DFT results

MnCN₂ (manganese carbodiimide) (P-6m2, no. 187) by DFT-HSE06 => magnetic moment 0.00 μB/formula unit
AgSbTe₃ (P-1, no. 2) by r2SCAN+rVV10 => total magnetic moment per formula unit 0.00 μB
CuCo₅ (Cmmm, no. 65) by MVS (remark: another spin order may be lower) => magnetic moment 9.32 μB/formula unit
Mn₃Zn (Cmcm, no. 63) by DFT-r2SCAN => magnetic moment 3.8 μB/formula unit
Li2MnSiS4 (I-4) by DFT-r2SCAN => net moment 0.00 μB/formula unit
NiPt (R-3m, no. 166) by DFT-PBE => total spin moment 0.99 μB per formula unit
Fe₂CoNi (Pmmm, no. 47) by DFT (LDA) => net magnetic moment per formula unit 6.74 μB
Lu3Y2In3 (Cmcm) by DFT-r2SCAN => net magnetic moment 0.71 μB/formula unit
W5Si3-type Cr₅Si₃ by DFT-r2SCAN => total magnetic moment 0.00 μB per formula unit
BiMnSe₃ (C2/m, no. 12) by DFT (LDA) => total magnetic moment 0.00 μB per formula unit
YB2C4 (P3121) by DFT-r2SCAN => total spin moment 0.00 μB/formula unit
BaYFe₂O₅ (P4/mmm, no. 123) by DFT-PBE => total magnetic moment per formula unit 0.00 μB
B2 CoFe (Pm-3m, no. 221) by DFT-r2SCAN => total magnetic moment per formula unit 4.79 μB
ScInS₃ (Cmc2₁, no. 36) by DFT-HSE06 => magnetic moment per formula unit 0.00 μB
TaMoCrC (P2₁/c, no. 14) by DFT-r2SCAN => total spin moment 1.38 μB per formula unit
TiSi₄C₅ (P3m1, no. 156) by DFT-PBE => magnetic moment per formula unit 0.00 μB
Dy₃Ag₄Ge₄ (Immm, no. 71) by DFT-r2SCAN (remark: 4f moments left out) => total spin moment 0.00 μB per formula unit
K₄LaNp₃O₁₂ (C2/m, no. 12) by r2SCAN+U => total spin moment 0.00 μB per formula unit
Ni₄Cu₄Al (I4/mmm, no. 139) by DFT-r2SCAN => total spin moment 0.00 μB per formula unit
ScMgIn (P63/mmc) by DFT-r2SCAN => net magnetic moment 0.00 μB per formula unit
Sr₂Sb (I4/mmm, no. 139) by r2SCAN+rVV10 => total spin moment per formula unit 0.00 μB
MnAl (Cmcm) by WC (remark: another spin order may be lower) => magnetic moment per formula unit 2.59 μB
CaLa₁₇Sc₆O₃₆ (P1, no. 1) by DFT-r2SCAN (remark: the magnetic order is undecided) => magnetic moment 0.93 μB per formula unit
FeTaNb₂Se₁₀ (Pm, no. 6) by r2SCAN+rVV10 (remark: the magnetic order is undecided) => net moment per formula unit 2.42 μB
K₂Pa₂PuSe₆ (C2/m, no. 12) by r2SCAN+rVV10 => total magnetic moment per formula unit 8.00 μB
MnCo₃ (P-6m2, no. 187) by DFT (LDA) => total spin moment per formula unit 1.63 μB
Mn₅Zn (Cmmm, no. 65) by DFT-PBEsol (remark: another spin order may be lower) => net magnetic moment 2.89 μB/formula unit
Hf2ZrN4 (C2/m) by DFT-r2SCAN => magnetic moment 0.00 μB per formula unit
Li₂ZnSnTe₄ (I-42m, no. 121) by DFT-HSE06 => total magnetic moment 0.00 μB/formula unit
FeNiB2 (Amm2) by DFT-r2SCAN => magnetic moment 0.00 μB per formula unit
ThVN₃ (R3c, no. 161) by DFT-r2SCAN => total spin moment per formula unit 0.00 μB
La₃Y₂Si₅ (C2/c, no. 15) by DFT-r2SCAN => total magnetic moment per formula unit 0.26 μB